Task: estimate the r²SCAN result for tetragonal CaPdAuAg (I4̄m2).
Answer: volume of the conventional unit cell 149.7 Å³ and number of formula units Z 2

Q: What does PET-MAD-S 1.6 (machine-learned potential) give for tetragonal Ga₂AlNAs₂ (I4̄m2)?
A: The cell volume V is 221.4 Å³, the number of formula units Z is 2 and the volume per atom is 18.45 Å³.

Task: estimate the r²SCAN result for PaRu2Si2 (I4/mmm).
Answer: volume of the unit cell (10 atoms) 164.1 Å³ and volume per atom 16.41 Å³

Q: What does r²SCAN+rVV10 give for orthorhombic Ba₂OI₂ (Ibam)?
A: The cell volume is 708.8 Å³ and the number of formula units Z is 4.

Q: What does r²SCAN give for rhombohedral Cr₃N₂ (R3̄c)?
A: The cell volume (hexagonal axes, Z = 6) is 268.5 Å³.

Task: estimate the r²SCAN result for orthorhombic UIrGe (Pnma).
Answer: cell volume V 228.4 Å³ and number of atoms in the cell 12

Q: What does PBEsol give for trigonal LaPbSbO₆ (P312)?
A: The volume of the unit cell (9 atoms) is 133.4 Å³.

Q: What does r²SCAN+rVV10 give for hexagonal LuTlPo₂ (P6₃/mmc)?
A: The volume of the conventional unit cell (8 atoms) is 282.6 Å³.

Task: estimate the PET-OMat-S (machine-learned potential) result for hexagonal WPdGe (P6̄2m).
Answer: conventional cell volume 139.2 Å³ and number of atoms in the cell 9

Task: estimate the PBE result for zincblende lead(II) telluride (F4̄3m).
Answer: unit cell volume (Z = 4) 394.6 Å³

Q: What does HSE06 give for tetragonal Sc₃CoPt₂ (P4/mmm)?
A: The unit-cell volume is 103.7 Å³, the number of formula units Z is 1 and the volume per atom is 17.28 Å³.

Q: What does r²SCAN+rVV10 give for As5F3 (P-3)?
A: The cell volume (16 atoms) is 377.3 Å³.

Q: What does PBEsol give for monoclinic InAl₂GaAsBi₃ (Pm)?
A: The volume of the unit cell is 246.4 Å³ and the number of formula units Z is 1.

Q: What does LDA give for hexagonal gallium monosulfide?
A: The volume of the conventional unit cell is 166.9 Å³ and the number of atoms in the cell is 8.

Task: estimate the r²SCAN result for tetragonal perovskite barium zirconium trisulfide.
Answer: unit-cell volume 501.3 Å³ and number of formula units Z 4

Task: estimate the PBEsol result for cubic Pt₇Li (Fm3̄m).
Answer: conventional cell volume 466.0 Å³ and number of formula units Z 4